Within vdW-DF2, Zr<sub>3</sub>S<sub>5</sub>Se (R3) is found to have a formation energy of -1.72 eV atom⁻¹. Within r²SCAN, Ba<sub>2</sub>MgAu<sub>4</sub>Zn<sub>3</sub> (P-4m2) is found to have a formation energy of -0.56 eV atom⁻¹. Within rVV10, IrC4N2H4Br2 (Cmmm) is found to have a formation energy of -0.14 eV atom⁻¹. CsZn5Cl11 (#12) was studied in r2SCAN+rVV10, where its formation energy equals -1.49 eV atom⁻¹. La<sub>2</sub>Rh<sub>3</sub> (Fdd2) was studied in r²SCAN, where its formation energy equals -0.66 eV atom⁻¹. Bi<sub>31</sub>TcAs<sub>16</sub>TeS<sub>31</sub> (Pm) was studied in r2SCAN+rVV10, where its formation energy equals -0.27 eV atom⁻¹. Within PBE+D3, anglesite (PbSO4) (Pnma) (remark: D3 may have made this false) is found to have a formation energy of -1.51 eV atom⁻¹. In experiments on it, the formation enthalpy is -918.4 kJ/mol (BaSO4 type, 298 K). Within r²SCAN, SrCoNb<sub>2</sub>N<sub>4</sub> (Cmcm) is found to have a formation energy of -0.97 eV atom⁻¹. Within r²SCAN, Hf<sub>4</sub>ZnAl (C2/m) is found to have a formation energy of -0.24 eV atom⁻¹. CrV<sub>2</sub>O<sub>6</sub> (P-1) was studied in r2SCAN+U, where its formation energy equals -2.34 eV atom⁻¹. Within r2SCAN+rVV10, La<sub>6</sub>IrP<sub>2</sub>Se<sub>3</sub> (C2/m) is found to have a formation energy of -1.90 eV atom⁻¹. Within r²SCAN, Mg<sub>3</sub>Pt<sub>6</sub>CoNi<sub>2</sub> (C2/m) is found to have a formation energy of -0.50 eV atom⁻¹. Ni<sub>2</sub>Ga<sub>2</sub>O<sub>5</sub> (Pmma) was studied in r2SCAN+U, where its formation energy equals -1.77 eV atom⁻¹. Within BEEF-vdW, Sc<sub>2</sub>ZrTiCo<sub>4</sub> (P4/mmm) (remark: doubtful: it includes the strain energy of another functional's geometry) is found to have a formation energy of -0.36 eV atom⁻¹. Ba<sub>2</sub>NpO<sub>3</sub>N (Immm) was studied in r²SCAN, where its formation energy equals -2.73 eV atom⁻¹. VFeCoSn (F-43m) was studied in r2SCAN-L, where its formation energy equals -0.06 eV atom⁻¹.